KPbCl$_3$ (potassium lead chloride) [Pm-3m, cubic] by optB88-vdW -> unit cell volume 182.4 Å³, number of formula units Z 1
C5H8BrIN2OTe [P-1] by HSE06+D3(BJ) -> unit-cell volume 514.5 Å³, number of atoms in the cell 38
Gd$_3$GaO$_6$ (gadolinium gallium oxide) [R3, rhombohedral] by MACE-MPA-0 (machine-learned potential) -> unit cell volume (hexagonal axes, Z = 3) 417.7 Å³, volume per atom 13.92 Å³
HfZr intermetallic [P-6m2, hexagonal] by r2SCAN -> unit-cell volume (2 atoms) 45.84 Å³
Nb2Fe [I4/mcm] by OFR2 -> unit cell volume 183.4 Å³, number of formula units Z 4
Ag$_2$SiSeS$_2$ [Imm2, orthorhombic] by r2SCAN+rVV10 -> volume of the unit cell (Z = 2) 265.8 Å³
RbKAg$_2$Te$_2$ (rubidium potassium silver telluride) [P-3m1, trigonal] by r2SCAN -> unit cell volume (6 atoms) 198.8 Å³, volume per atom 33.14 Å³
CaY$_3$Zn$_8$ intermetallic [R3m, rhombohedral] by PBEsol -> cell volume (hexagonal axes, 36 atoms) 663.4 Å³
NiAs-type molybdenum mononitride by PET-OMAD-S (machine-learned potential) -> unit cell volume (Z = 2) 39.10 Å³
NbRuCoNi intermetallic [Pmmm, orthorhombic] by PBE -> volume of the conventional unit cell (4 atoms) 52.47 Å³
NaAlSe$_2$ (sodium aluminum selenide) [I-42d, tetragonal] by r2SCAN+rVV10 -> volume of the unit cell (16 atoms) 409.4 Å³
Tl$_2$CdPbS$_4$ (thallium cadmium lead sulfide) [I-42m, tetragonal] by TM -> volume of the conventional unit cell 401.8 Å³, number of formula units Z 2
RbK2NaBr4 [P2/m] by MACE-MPA-0 (machine-learned potential) -> unit cell volume 292.1 Å³, number of formula units Z 1
Fe$_5$Ga intermetallic [C2/m, monoclinic] by r2SCAN -> cell volume (12 atoms) 143.5 Å³
NiAgBi$_4$ intermetallic [P4/mmm, tetragonal] by r2SCAN -> unit cell volume 160.2 Å³, number of atoms in the cell 6, volume per atom 26.70 Å³
In [Im-3m] by r2SCAN+D3(BJ) -> cell volume V 52.04 Å³, number of atoms in the cell 2, volume per atom 26.02 Å³